Calculated properties

With r²SCAN with spin–orbit coupling, we obtain for electrons in Ba5Ta2O9(O2) (C2/c) a Seebeck coefficient at 900 K and a carrier concentration of 1e+18 cm⁻³ of -714 μV/K, a Seebeck coefficient at 900 K and a carrier concentration of 1e+19 cm⁻³ of -516 μV/K, a Seebeck coefficient at 900 K and a carrier concentration of 1e+20 cm⁻³ of -318 μV/K and a Seebeck coefficient at 900 K and a carrier concentration of 1e+21 cm⁻³ of -131 μV/K.
With r²SCAN with spin–orbit coupling, we obtain for electrons as charge carriers in Al₂Ca₅Sb₆ (Pbam) (remark: The undoped crystal's own electrons and holes change the coefficient by 10 μV/K or more up to 10¹⁹ per cm³ at 600 K and up to 10²⁰ at 900 K, and the second set's often at heavier doping and lower temperature too. Those values, of which some even have their sign reversed, hang on the gap, and on giving electrons and holes the same relaxation time. r2SCAN usually makes a gap too narrow. HSE06 gives these bands a gap of 0.55 eV) a Seebeck coefficient at 900 K and a carrier concentration of 1e+18 cm⁻³ of 24 μV/K, a Seebeck coefficient at 900 K and a carrier concentration of 1e+19 cm⁻³ of -42 μV/K, a Seebeck coefficient at 900 K and a carrier concentration of 1e+20 cm⁻³ of -184 μV/K and a Seebeck coefficient at 900 K and a carrier concentration of 1e+21 cm⁻³ of -53 μV/K.
Calculations on electrons as charge carriers in α-strontium carbodiimide with HSE06 with spin–orbit coupling yield a Seebeck coefficient at 900 K and a carrier concentration of 1e+18 cm⁻³ of -586 μV/K, a Seebeck coefficient at 900 K and a carrier concentration of 1e+19 cm⁻³ of -388 μV/K, a Seebeck coefficient at 900 K and a carrier concentration of 1e+20 cm⁻³ of -198 μV/K and a Seebeck coefficient at 900 K and a carrier concentration of 1e+21 cm⁻³ of -60 μV/K.
Calculations on mobile holes (h⁺) in Sc₂Ba₃O₅S (P4/mmm) with r²SCAN with spin–orbit coupling yield a Seebeck coefficient at 900 K and a carrier concentration of 1e+18 cm⁻³ of 742 μV/K, a Seebeck coefficient at 900 K and a carrier concentration of 1e+19 cm⁻³ of 543 μV/K, a Seebeck coefficient at 900 K and a carrier concentration of 1e+20 cm⁻³ of 347 μV/K and a Seebeck coefficient at 900 K and a carrier concentration of 1e+21 cm⁻³ of 161 μV/K.
With DFT-HSE06, we obtain for electrons as charge carriers in rhombohedral neodymium aluminum oxide a Seebeck coefficient at 900 K and a carrier concentration of 1e+18 cm⁻³ of -668 μV/K, a Seebeck coefficient at 900 K and a carrier concentration of 1e+19 cm⁻³ of -470 μV/K, a Seebeck coefficient at 900 K and a carrier concentration of 1e+20 cm⁻³ of -274 μV/K and a Seebeck coefficient at 900 K and a carrier concentration of 1e+21 cm⁻³ of -101 μV/K.
Calculations on mobile holes (h⁺) in CuAgBa₂S₂F₂ (P4̄m2) with HSE06 with spin–orbit coupling yield a Seebeck coefficient at 900 K and a carrier concentration of 1e+18 cm⁻³ of 726 μV/K, a Seebeck coefficient at 900 K and a carrier concentration of 1e+19 cm⁻³ of 528 μV/K, a Seebeck coefficient at 900 K and a carrier concentration of 1e+20 cm⁻³ of 329 μV/K and a Seebeck coefficient at 900 K and a carrier concentration of 1e+21 cm⁻³ of 135 μV/K.
Calculations on electrons as charge carriers in In₃GeO₆ (Cmc2₁) with r²SCAN with spin–orbit coupling (remark: The undoped crystal's own electrons and holes change the coefficient by 10 μV/K or more up to 10²¹ per cm³ at 300 K, up to 10²¹ at 600 K and up to 10²¹ at 900 K, and the second set's often at heavier doping and lower temperature too. Those values, of which some even have their sign reversed, hang on the overlap, and on giving electrons and holes the same relaxation time. r2SCAN can close a real gap. HSE06 gives these bands no gap) yield a Seebeck coefficient at 900 K and a carrier concentration of 1e+18 cm⁻³ of -2 μV/K, a Seebeck coefficient at 900 K and a carrier concentration of 1e+19 cm⁻³ of -2 μV/K, a Seebeck coefficient at 900 K and a carrier concentration of 1e+20 cm⁻³ of -2 μV/K and a Seebeck coefficient at 900 K and a carrier concentration of 1e+21 cm⁻³ of 2 μV/K.
Calculations on electrons in ScInO3 (P63/mmc) with HSE06 with spin–orbit coupling yield a Seebeck coefficient at 900 K and a carrier concentration of 1e+18 cm⁻³ of -492 μV/K, a Seebeck coefficient at 900 K and a carrier concentration of 1e+19 cm⁻³ of -297 μV/K and a Seebeck coefficient at 900 K and a carrier concentration of 1e+20 cm⁻³ of -125 μV/K.
With HSE06 with spin–orbit coupling, we obtain for holes in Mg2OS (Pmmn) a Seebeck coefficient at 900 K and a carrier concentration of 1e+18 cm⁻³ of 707 μV/K, a Seebeck coefficient at 900 K and a carrier concentration of 1e+19 cm⁻³ of 509 μV/K, a Seebeck coefficient at 900 K and a carrier concentration of 1e+20 cm⁻³ of 310 μV/K and a Seebeck coefficient at 900 K and a carrier concentration of 1e+21 cm⁻³ of 116 μV/K.
With HSE06 with spin–orbit coupling, we obtain for mobile holes (h⁺) in SbS (P3̄m1) a Seebeck coefficient at 900 K and a carrier concentration of 1e+18 cm⁻³ of -17 μV/K, a Seebeck coefficient at 900 K and a carrier concentration of 1e+19 cm⁻³ of -12 μV/K, a Seebeck coefficient at 900 K and a carrier concentration of 1e+20 cm⁻³ of 42 μV/K and a Seebeck coefficient at 900 K and a carrier concentration of 1e+21 cm⁻³ of 42 μV/K.
With HSE06 with spin–orbit coupling, we obtain for mobile holes (h⁺) in MgNa₄Si₂Se₆ (C2) a Seebeck coefficient at 900 K and a carrier concentration of 1e+18 cm⁻³ of 763 μV/K, a Seebeck coefficient at 900 K and a carrier concentration of 1e+19 cm⁻³ of 565 μV/K, a Seebeck coefficient at 900 K and a carrier concentration of 1e+20 cm⁻³ of 366 μV/K and a Seebeck coefficient at 900 K and a carrier concentration of 1e+21 cm⁻³ of 170 μV/K.
Calculations on holes in Bi2Sn4Se7 (C2/m) with HSE06 with spin–orbit coupling yield a Seebeck coefficient at 900 K and a carrier concentration of 1e+18 cm⁻³ of -42 μV/K, a Seebeck coefficient at 900 K and a carrier concentration of 1e+19 cm⁻³ of -40 μV/K, a Seebeck coefficient at 900 K and a carrier concentration of 1e+20 cm⁻³ of -19 μV/K and a Seebeck coefficient at 900 K and a carrier concentration of 1e+21 cm⁻³ of 65 μV/K.
With HSE06 with spin–orbit coupling, we obtain for mobile holes (h⁺) in kesterite copper magnesium tin selenide a Seebeck coefficient at 900 K and a carrier concentration of 1e+18 cm⁻³ of 625 μV/K, a Seebeck coefficient at 900 K and a carrier concentration of 1e+19 cm⁻³ of 517 μV/K, a Seebeck coefficient at 900 K and a carrier concentration of 1e+20 cm⁻³ of 325 μV/K and a Seebeck coefficient at 900 K and a carrier concentration of 1e+21 cm⁻³ of 155 μV/K.
Calculations on electrons as charge carriers in NaCl-type dysprosium monophosphide with r²SCAN with spin–orbit coupling (remark: The undoped crystal's own electrons and holes change the coefficient by 10 μV/K or more up to 10²⁰ per cm³ at 300 K, up to 10²⁰ at 600 K and up to 10²¹ at 900 K, and the second set's often at heavier doping and lower temperature too. Those values hang on the overlap, and on giving electrons and holes the same relaxation time. r2SCAN can close a real gap. In the DFT code and without spin-orbit coupling, HSE06 gives these bands no gap) yield a Seebeck coefficient at 900 K and a carrier concentration of 1e+18 cm⁻³ of -12 μV/K, a Seebeck coefficient at 900 K and a carrier concentration of 1e+19 cm⁻³ of -13 μV/K, a Seebeck coefficient at 900 K and a carrier concentration of 1e+20 cm⁻³ of -16 μV/K and a Seebeck coefficient at 900 K and a carrier concentration of 1e+21 cm⁻³ of -38 μV/K.
Calculations on mobile holes (h⁺) in Hg₃Bi₂S₂Cl₈ (C2/m) with HSE06 with spin–orbit coupling yield a Seebeck coefficient at 900 K and a carrier concentration of 1e+18 cm⁻³ of 751 μV/K, a Seebeck coefficient at 900 K and a carrier concentration of 1e+19 cm⁻³ of 553 μV/K, a Seebeck coefficient at 900 K and a carrier concentration of 1e+20 cm⁻³ of 354 μV/K and a Seebeck coefficient at 900 K and a carrier concentration of 1e+21 cm⁻³ of 156 μV/K.
With r²SCAN with spin–orbit coupling, we obtain for electrons as charge carriers in bismuth oxytelluride (I4/mmm) (remark: The undoped crystal's own electrons and holes change the coefficient by 10 μV/K or more up to 10¹⁹ per cm³ at 300 K, up to 10²⁰ at 600 K and up to 10²⁰ at 900 K, and the second set's often at heavier doping and lower temperature too. Those values, of which some even have their sign reversed, hang on the overlap, and on giving electrons and holes the same relaxation time. r2SCAN can close a real gap. HSE06 gives these bands a gap of 0.05 eV) a Seebeck coefficient at 900 K and a carrier concentration of 1e+18 cm⁻³ of -15 μV/K, a Seebeck coefficient at 900 K and a carrier concentration of 1e+19 cm⁻³ of -19 μV/K, a Seebeck coefficient at 900 K and a carrier concentration of 1e+20 cm⁻³ of -55 μV/K and a Seebeck coefficient at 900 K and a carrier concentration of 1e+21 cm⁻³ of -61 μV/K.